Within r2SCAN, Al₃Ni₄Sc (R-3m, #166) is found to have a resistivity × MFP, worst axis of 11.8 ×10⁻¹⁶ Ω m². ZrRb₃F₇ (Cm, #8) was studied in r2SCAN, where its m_e* equals 0.65 m_0. Within r2SCAN+rVV10, TaK₂SBr₅ (I4mm, #107) (remark: doubtful) is found to have a m_e* of 1.06 m_0. Within r2SCAN, Ag2GaBO4 (I-4) is found to have a Pugh ratio (K/G) of 4.53, a longitudinal wave velocity of 5.45 km s⁻¹, a shear wave velocity of 2.25 km s⁻¹, an average speed of sound of 2.55 km s⁻¹, a characteristic Debye temperature Θ of 338 K and a minimum lattice thermal conductivity of 1.1 W m-1 K-1. Within r2SCAN+rVV10, the PdCoO₂(01-15)/tin(IV) fluoride (001) interface is found to have a d_min (film–substrate) of 1.84 angstrom and a dipole potential step across the interface of -2.81 eV. Within r2SCAN, CaSr₄Si₂ (C2/c, #15) is found to have a ρ_calc of 2.92 g/cm³, a ΔE vs. competing phases of 64 meV/atom, an E_coh of 3.03 eV atom⁻¹ and a density of states at the Fermi energy of 0.16 per eV per atom. Within r2SCAN, Gd3Co3Ga (Cmcm) is found to have a bulk modulus of 75 GPa. Cs2UO4 (I4/mmm) was studied in r2SCAN, where its principal component of the electric field gradient at the cesium site equals 0.141 ×10²¹ V/m², its (V_xx − V_yy)/V_zz at the Cs site equals 0.00, its unsigned quadrupole coupling constant (QCC) of Cs equals 0.012 MHz, its Cs NQR frequency ν_NQR (highest line) equals 0.003 MHz, its principal component of the electric field gradient at the uranium site equals 36.9 ×10²¹ V/m² and its (V_xx − V_yy)/V_zz at the U site equals 0.00. Within r2SCAN, Cu₄TbAg₄K₅F₃₂(120) surface (P4, #75) (remark: perhaps lowered by a distortion) is found to have a surface formation energy of 0.35 J/m². Al₂Si₄O₁₂ (P-1, #2) was studied in r2SCAN+rVV10, where its Pugh ratio (K/G) equals 1.40, its longitudinal wave velocity equals 6.31 km s⁻¹, its shear wave velocity equals 3.82 km s⁻¹, its average speed of sound equals 4.22 km s⁻¹, its characteristic Debye temperature Θ equals 550 K and its minimum lattice thermal conductivity equals 1.5 W m-1 K-1. non-crystalline Si₀.₆₂Ba₀.₃₈O₁.₆₂ was studied in r2SCAN+rVV10 (remark: a learned potential made the glass), where its specific heat capacity in the harmonic approximation at 500 K equals 0.570 J g⁻¹ K⁻¹ and its specific heat capacity in the harmonic approximation at 600 K equals 0.599 J g⁻¹ K⁻¹. La3Ir2Si2 (Cmcm) was studied in r2SCAN, where its real dielectric function ε_1(633 nm) equals 3.9 and its ε_2 at 633 nm equals 16.